First-principles data

Task: estimate the r2SCAN result for Pt3Sn2 (No. 63).
Answer: shear elastic modulus 41 GPa and Young's modulus (Y) 113 GPa

Task: estimate the r2SCAN+U result for FeSO4 (No. 62).
Answer: shear elastic modulus 40 GPa and Young's modulus (Y) 102 GPa

Q: What does r2SCAN give for CaMg2CuAu4 (R-3m)?
A: The shear elastic modulus is 20.4 GPa, the Young's modulus (Y) is 55.5 GPa, the Poisson coefficient is 0.36, the ρ is 10.3 g/cm^3, the inverse volume compressibility is 60.1 GPa and the universal anisotropy index A^U is 3.2.

Q: What does r2SCAN give for Gd2O3 (C2/m)?
A: The shear elastic modulus is 54 GPa and the Young's modulus (Y) is 143 GPa.
In experiments on Gd2O3 (monoclinic, C2/m), the shear modulus is 58 GPa (polycrystal, 293 K, zero porosity, read from graph). In experiments on Gd2O3 (phase not stated), the Young's modulus is 124 GPa (ceramic, containing about 2% Tb, sintered at 1500 C).

Q: What does r2SCAN+U give for Ca3V2O7 (No. 36)?
A: The shear elastic modulus is 59 GPa and the Young's modulus (Y) is 158 GPa.

Q: What does r2SCAN give for Sc2MgAg3 (No. 123)?
A: The shear elastic modulus is 31.7 GPa, the Young's modulus (Y) is 84.0 GPa, the Poisson coefficient is 0.33, the ρ is 6.26 g/cm^3, the inverse volume compressibility is 80.3 GPa and the universal anisotropy index A^U is 1.7.

Q: What does r2SCAN+rVV10 give for Cs3Bi7Se12 (No. 8)?
A: The shear elastic modulus is 17.7 GPa, the Young's modulus (Y) is 44.9 GPa, the Poisson coefficient is 0.26, the ρ is 6.43 g/cm^3, the inverse volume compressibility is 31.3 GPa and the universal anisotropy index A^U is 0.51.

Task: estimate the PBEsol result for In3AlBi4 (No. 215).
Answer: shear elastic modulus 17 GPa and Young's modulus (Y) 44 GPa

Q: What does r2SCAN give for MgTi2Rh3 (No. 123)?
A: The shear elastic modulus is 65.5 GPa, the Young's modulus (Y) is 173 GPa, the Poisson coefficient is 0.32, the ρ is 8.01 g/cm^3, the inverse volume compressibility is 160 GPa and the universal anisotropy index A^U is 0.27.

Task: estimate the r2SCAN+rVV10 result for Sc2O2(SeO3) (No. 2) (treated as non-magnetic).
Answer: shear elastic modulus 38.8 GPa and Young's modulus (Y) 92.7 GPa

Q: What does r2SCAN give for NiTi2S4 (C2/m)?
A: The shear elastic modulus is 57.1 GPa, the Young's modulus (Y) is 138 GPa, the Poisson coefficient is 0.21, the ρ is 4.12 g/cm^3, the inverse volume compressibility is 78.8 GPa and the universal anisotropy index A^U is 0.30.

Task: estimate the r2SCAN+rVV10 result for Sr2TeS (R-3m).
Answer: shear elastic modulus 29 GPa and Young's modulus (Y) 70 GPa

Task: estimate the r2SCAN+rVV10 result for C14H28Eu2N4O24 (No. 2).
Answer: shear elastic modulus 11.4 GPa, Young's modulus (Y) 29.7 GPa, Poisson coefficient 0.30, ρ 2.32 g/cm^3, inverse volume compressibility 23.4 GPa and universal anisotropy index A^U 1.4

Q: What does r2SCAN+rVV10 give for Ga3GeSe3 (No. 160)?
A: The shear elastic modulus is 26 GPa and the Young's modulus (Y) is 66 GPa.

Task: estimate the r2SCAN result for Zr2IrPd (P21/m).
Answer: shear elastic modulus 39.9 GPa, Young's modulus (Y) 111 GPa, Poisson coefficient 0.39, ρ 10.7 g/cm^3, inverse volume compressibility 161 GPa and universal anisotropy index A^U 2.0

Q: What does r2SCAN give for Y3RhGa3Ge2 (P-62m)?
A: The shear elastic modulus is 64.1 GPa, the Young's modulus (Y) is 157 GPa, the Poisson coefficient is 0.23, the ρ is 6.84 g/cm^3, the inverse volume compressibility is 95.3 GPa and the universal anisotropy index A^U is 0.39.

Task: estimate the r2SCAN result for La2CuScS5 (No. 36).
Answer: shear elastic modulus 41.2 GPa, Young's modulus (Y) 106 GPa, Poisson coefficient 0.29, ρ 4.76 g/cm^3, inverse volume compressibility 81.8 GPa and universal anisotropy index A^U 0.17

Task: estimate the r2SCAN+U result for InCrWO6 (No. 163).
Answer: shear elastic modulus 85.2 GPa, Young's modulus (Y) 221 GPa, Poisson coefficient 0.30, ρ 7.25 g/cm^3, inverse volume compressibility 179 GPa and universal anisotropy index A^U 0.20

Task: estimate the r2SCAN result for LaSc2O2N (No. 164).
Answer: shear elastic modulus 121 GPa, Young's modulus (Y) 294 GPa, Poisson coefficient 0.21, ρ 5.90 g/cm^3, inverse volume compressibility 170 GPa and universal anisotropy index A^U 0.04

Task: estimate the r2SCAN result for Au4Si (No. 20).
Answer: shear elastic modulus 24.6 GPa, Young's modulus (Y) 69.1 GPa, Poisson coefficient 0.40, ρ 14.8 g/cm^3, inverse volume compressibility 110 GPa and universal anisotropy index A^U 2.2

Task: estimate the r2SCAN+rVV10 result for BaMgGeS4 (No. 43).
Answer: shear elastic modulus 18.4 GPa, Young's modulus (Y) 47.6 GPa, Poisson coefficient 0.29, ρ 3.32 g/cm^3, inverse volume compressibility 37.8 GPa and universal anisotropy index A^U 0.34

Q: What does r2SCAN give for Mg2CoIn (No. 63)?
A: The shear elastic modulus is 33.2 GPa, the Young's modulus (Y) is 83.2 GPa, the Poisson coefficient is 0.25, the ρ is 4.81 g/cm^3, the inverse volume compressibility is 54.4 GPa and the universal anisotropy index A^U is 0.85.

Task: estimate the r2SCAN+U result for ZnAlCrO4 (No. 74).
Answer: shear elastic modulus 96.1 GPa, Young's modulus (Y) 249 GPa, Poisson coefficient 0.30, ρ 5.01 g/cm^3, inverse volume compressibility 205 GPa and universal anisotropy index A^U 0.46

Q: What does r2SCAN give for La2RhIr3P4 (No. 115)?
A: The shear elastic modulus is 77.2 GPa, the Young's modulus (Y) is 202 GPa, the Poisson coefficient is 0.31, the ρ is 10.5 g/cm^3 and the inverse volume compressibility is 174 GPa.

Task: estimate the r2SCAN+rVV10 result for BaSrSiO4 (P21/m).
Answer: shear elastic modulus 23 GPa and Young's modulus (Y) 61 GPa

Task: estimate the r2SCAN+rVV10 result for La4GeTe2Se (No. 10).
Answer: shear elastic modulus 34.5 GPa, Young's modulus (Y) 87.4 GPa, Poisson coefficient 0.27, ρ 6.31 g/cm^3, inverse volume compressibility 62.8 GPa and universal anisotropy index A^U 2.0

Task: estimate the r2SCAN result for Rb3AuPb4 (No. 59).
Answer: shear elastic modulus 7 GPa and Young's modulus (Y) 18 GPa

Q: What does r2SCAN+U give for BaSrCoF6 (P-31c)?
A: The shear elastic modulus is 17.7 GPa, the Young's modulus (Y) is 47.9 GPa, the Poisson coefficient is 0.35, the ρ is 4.08 g/cm^3, the inverse volume compressibility is 49.0 GPa and the universal anisotropy index A^U is 2.1.

Task: estimate the r2SCAN result for Co4NiGa5 (No. 123).
Answer: shear elastic modulus 83.6 GPa, Young's modulus (Y) 217 GPa, Poisson coefficient 0.30, ρ 9.09 g/cm^3, inverse volume compressibility 181 GPa and universal anisotropy index A^U 0.83

Task: estimate the r2SCAN result for Mn4Ni2PdCu9 (No. 123).
Answer: shear elastic modulus 55 GPa and Young's modulus (Y) 147 GPa

Task: estimate the r2SCAN result for KMgP (No. 129).
Answer: shear elastic modulus 22.1 GPa, Young's modulus (Y) 54.3 GPa, Poisson coefficient 0.23, ρ 2.09 g/cm^3, inverse volume compressibility 32.8 GPa and universal anisotropy index A^U 0.86

Q: What does r2SCAN give for Ba3MgPt2O9 (P-3m1)?
A: The shear elastic modulus is 74.6 GPa, the Young's modulus (Y) is 191 GPa, the Poisson coefficient is 0.28, the ρ is 8.09 g/cm^3, the inverse volume compressibility is 143 GPa and the universal anisotropy index A^U is 0.13.